DFT results

1. Ni6GaAs (P4/mmm): DFT-r2SCAN electrons per atom (filled shells, Ni 3d) 8.9, band centre from the Fermi level (filled shells, Ni 3d) -1.98 eV, electrons per atom (filled shells, Ga 4s) 1.3, band centre from the Fermi level (filled shells, Ga 4s) -7.57 eV, electrons per atom (filled shells, Ga 4p) 2.5, band centre from the Fermi level (filled shells, Ga 4p) -4.39 eV
2. La3Fe2Al3 (C2/m, No. 12): DFT-r2SCAN electrons per atom (filled shells, La 5d) 2.3, band centre from the Fermi level (filled shells, La 5d) -1.95 eV, electrons per atom (filled shells, La 4f) 0.2, band centre from the Fermi level (filled shells, La 4f) -1.25 eV, electrons per atom (filled shells, Fe 3d) 6.8, band centre from the Fermi level (filled shells, Fe 3d) -2.29 eV
3. CoPtCl6 (C2/c, No. 15): r2SCAN+U+rVV10 electrons per atom (filled shells, Co 3d) 7.2, band centre from the valence band top (filled shells, Co 3d) -2.87 eV, electrons per atom (filled shells, Pt 5d) 8.0, band centre from the valence band top (filled shells, Pt 5d) -3.60 eV, electrons per atom (filled shells, Cl 3p) 5.4, band centre from the valence band top (filled shells, Cl 3p) -2.26 eV
4. Ca2VO4 (Pbam, No. 55): r2SCAN+U electrons per atom (filled shells, V 3d) 2.9, band centre from the valence band top (filled shells, V 3d) -3.18 eV, electrons per atom (filled shells, O 2p) 5.2, band centre from the valence band top (filled shells, O 2p) -3.08 eV
5. Cm2PoO2 (I4/mmm, No. 139): DFT-r2SCAN electrons per atom (filled shells, Cm 6d) 1.3, band centre from the valence band top (filled shells, Cm 6d) -4.02 eV, electrons per atom (filled shells, Cm 5f) 7.1, band centre from the valence band top (filled shells, Cm 5f) -2.91 eV, electrons per atom (filled shells, Po 6p) 4.5, band centre from the valence band top (filled shells, Po 6p) -2.11 eV
6. Fe4RhPt (F-43m): DFT-r2SCAN electrons per atom (filled shells, Fe 3d) 6.7, band centre from the Fermi level (filled shells, Fe 3d) -2.65 eV, electrons per atom (filled shells, Rh 4d) 8.4, band centre from the Fermi level (filled shells, Rh 4d) -2.29 eV, electrons per atom (filled shells, Pt 5d) 9.0, band centre from the Fermi level (filled shells, Pt 5d) -3.42 eV
7. MgTi3Rh4 (R-3m, No. 166): DFT-r2SCAN electrons per atom (filled shells, Ti 3d) 2.8, band centre from the Fermi level (filled shells, Ti 3d) -3.01 eV, electrons per atom (filled shells, Rh 4d) 8.4, band centre from the Fermi level (filled shells, Rh 4d) -3.51 eV
8. Ca3Sn2N2 (I4/mmm, No. 139): DFT-r2SCAN electrons per atom (filled shells, Sn 5s) 1.5, band centre from the Fermi level (filled shells, Sn 5s) -7.14 eV, electrons per atom (filled shells, Sn 5p) 2.8, band centre from the Fermi level (filled shells, Sn 5p) -2.62 eV, electrons per atom (filled shells, N 2p) 4.6, band centre from the Fermi level (filled shells, N 2p) -2.41 eV
9. ScPd9Bi2 (P4/mmm, No. 123): DFT-r2SCAN electrons per atom (filled shells, Bi 6p) 3.0, band centre from the Fermi level (filled shells, Bi 6p) -4.77 eV
10. ZnCoAl4O8 (F-43m, No. 216): r2SCAN+U electrons per atom (filled shells, O 2p) 5.2, band centre from the valence band top (filled shells, O 2p) -3.58 eV
11. Fe2NiPt3 (P4/mmm, No. 123): DFT-r2SCAN electrons per atom (filled shells, Fe 3d) 6.5, band centre from the Fermi level (filled shells, Fe 3d) -3.31 eV, electrons per atom (filled shells, Ni 3d) 8.7, band centre from the Fermi level (filled shells, Ni 3d) -2.01 eV, electrons per atom (filled shells, Pt 5d) 9.0, band centre from the Fermi level (filled shells, Pt 5d) -3.78 eV
12. La2AgAl3 (Cm, No. 8): DFT-r2SCAN electrons per atom (filled shells, Al 3p) 2.2, band centre from the Fermi level (filled shells, Al 3p) -2.31 eV
13. Nb3ZnN (Cmcm, No. 63): DFT-r2SCAN electrons per atom (filled shells, Nb 4d) 4.2, band centre from the Fermi level (filled shells, Nb 4d) -2.46 eV, electrons per atom (filled shells, Zn 3d) 9.9, band centre from the Fermi level (filled shells, Zn 3d) -7.39 eV, electrons per atom (filled shells, N 2p) 4.0, band centre from the Fermi level (filled shells, N 2p) -6.03 eV
14. LaPdCd2 (Cmcm, No. 63): DFT-r2SCAN electrons per atom (filled shells, Cd 4d) 9.9, band centre from the Fermi level (filled shells, Cd 4d) -8.98 eV
15. RaCuFeCmO5 (P4mm): r2SCAN+U electrons per atom (filled shells, Cu 3d) 9.2, band centre from the valence band top (filled shells, Cu 3d) -4.37 eV, electrons per atom (filled shells, Fe 3d) 5.8, band centre from the valence band top (filled shells, Fe 3d) -6.05 eV, electrons per atom (filled shells, Cm 6d) 1.2, band centre from the valence band top (filled shells, Cm 6d) -3.92 eV
16. Ca2Au3Ga (Pmm2, No. 25): DFT-r2SCAN electrons per atom (filled shells, Au 5d) 9.8, band centre from the Fermi level (filled shells, Au 5d) -4.65 eV, electrons per atom (filled shells, Ga 4s) 1.5, band centre from the Fermi level (filled shells, Ga 4s) -6.31 eV, electrons per atom (filled shells, Ga 4p) 2.7, band centre from the Fermi level (filled shells, Ga 4p) -2.48 eV